{"compound": "Hf2S2TeSe", "space_group": "P3m1", "method": "PBE+D3(BJ)", "volume of the conventional unit cell (12 atoms) [Å³]": 288.3, "volume per atom [Å³]": 24.03}
{"compound": "ordered Mg0.75Hg0.25Se", "space_group": "P-43m", "method": "r²SCAN", "unit-cell volume [Å³]": 215.9, "number of atoms in the cell": 8}
{"compound": "AlAu", "space_group": "Cmmm", "method": "PBEsol", "unit cell volume (Z = 2) [Å³]": 66.28}
{"compound": "(C4H4N2)(C2I2)", "space_group": "P-1", "method": "r2SCAN+D4", "unit cell volume (14 atoms) [Å³]": 217.6, "volume per atom [Å³]": 15.54}
{"compound": "L1₁-ordered PtCu", "method": "PBEsol", "unit cell volume (hexagonal axes, Z = 3) [Å³]": 80.14}
{"compound": "CsCuCl3 (caesium copper trichloride)", "space_group": "P-3", "method": "r2SCAN+rVV10", "volume of the unit cell (Z = 6) [Å³]": 1463, "volume per atom [Å³]": 48.77}
{"compound": "Zn4PtSr", "space_group": "P-6m2", "method": "SevenNet-l3i5 (machine-learned potential)", "volume of the unit cell (Z = 1) [Å³]": 114.9}
{"compound": "AlPtMn2", "space_group": "Pmmn", "method": "r²SCAN", "unit cell volume [Å³]": 115.0, "number of atoms in the cell": 8}
{"compound": "Cr2B (dichromium boride)", "space_group": "I4/mcm", "method": "MACE-MPA-0 (machine-learned potential)", "volume of the unit cell (12 atoms) [Å³]": 112.9}
{"compound": "Zn2HgSSe2", "space_group": "Imm2", "method": "PBEsol", "conventional cell volume (Z = 2) [Å³]": 278.8}
{"compound": "orthorhombic arsenic anhydride", "method": "r2SCAN0", "unit cell volume (28 atoms) [Å³]": 334.6}
{"compound": "Ag4AuBa5", "space_group": "P4/mmm", "method": "PET-MAD-S 1.6 (machine-learned potential)", "unit cell volume [Å³]": 329.0, "number of formula units Z": 1}
{"compound": "Ag3Ta", "space_group": "I4/mmm", "method": "PBE", "unit-cell volume [Å³]": 140.0, "number of formula units Z": 2}
{"compound": "CdPb6STe6", "space_group": "R3m", "method": "PBEsol", "unit cell volume (hexagonal axes) [Å³]": 1312, "number of atoms in the cell": 42}
{"compound": "TiNb2Mo5", "space_group": "I4/mmm", "method": "r²SCAN", "volume of the unit cell (Z = 2) [Å³]": 257.9}
{"compound": "TiFePtNi", "space_group": "Pmmm", "method": "PBE", "unit cell volume [Å³]": 52.87, "number of formula units Z": 1, "volume per atom [Å³]": 13.22}
{"compound": "AlBNP", "space_group": "P-6m2", "method": "LDA", "unit-cell volume (Z = 1) [Å³]": 60.74, "volume per atom [Å³]": 15.18}
{"compound": "TiMnO4", "space_group": "Cmmm", "method": "r2SCAN+U", "cell volume (Z = 2) [Å³]": 118.4}
{"compound": "MoCoB", "space_group": "P-62m", "method": "MACE-MPA-0 (machine-learned potential)", "unit cell volume (9 atoms) [Å³]": 91.84, "volume per atom [Å³]": 10.20}
{"compound": "Zr4C3N", "space_group": "Pm-3m", "method": "PBEsol", "volume of the unit cell [Å³]": 99.95, "number of formula units Z": 1, "volume per atom [Å³]": 12.49}
{"compound": "Y2ScO4Cl", "space_group": "P4/mmm", "method": "PBE", "volume of the conventional unit cell [Å³]": 129.3, "number of atoms in the cell": 8, "volume per atom [Å³]": 16.16}
{"compound": "TaMg2N2", "space_group": "P63/mmc", "method": "r2SCAN+rVV10", "volume of the unit cell [Å³]": 124.3, "number of formula units Z": 2}
{"compound": "BaSrZn2O2S2", "space_group": "Amm2", "method": "PBEsol", "volume of the conventional unit cell [Å³]": 288.0, "number of atoms in the cell": 16}
{"compound": "TiTe3 (titanium tritelluride)", "space_group": "P21/m", "method": "r2SCAN+rVV10", "unit cell volume [Å³]": 219.0, "number of formula units Z": 2}
{"compound": "K4NaI5", "space_group": "R-3m", "method": "r2SCAN+rVV10", "cell volume (hexagonal axes) [Å³]": 1224, "number of formula units Z": 3, "volume per atom [Å³]": 40.80}
{"compound": "Zn5Te4Se", "space_group": "I-4", "method": "r²SCAN", "unit cell volume (20 atoms) [Å³]": 546.2}
{"compound": "rutile hafnium(IV) oxide", "space_group": "P42/mnm", "method": "PBEsol", "cell volume (6 atoms) [Å³]": 75.28}
{"compound": "chalcopyrite MgGeSb2", "method": "PBEsol", "cell volume V (16 atoms) [Å³]": 497.9}
{"compound": "Co3Pd2", "space_group": "R-3m", "method": "MEAM (force field)", "cell volume (hexagonal axes) [Å³]": 191.1, "number of atoms in the cell": 15}
{"compound": "AuCu2GaS4", "space_group": "I-42m", "method": "MS-PBEl", "conventional cell volume [Å³]": 309.4, "number of atoms in the cell": 16}
{"compound": "PdHf8Ge4Te8", "space_group": "P3m1", "method": "r²SCAN", "volume of the unit cell (Z = 1) [Å³]": 550.8, "volume per atom [Å³]": 26.23}
{"compound": "AlPdLa", "space_group": "P-6m2", "method": "SCAN+rVV10", "conventional cell volume (3 atoms) [Å³]": 69.38, "volume per atom [Å³]": 23.13}